Simulation summary

Crystal; Space group; System; Method; Remark; Energy of the lowest optically active exciton [eV]
GeTiO₄; Cc, No. 9; -2% biaxial strain in the (100) plane; G0W0+BSE; doubtful: the step to a band edge, which was taken from another method's bands, may not hold here; 5.288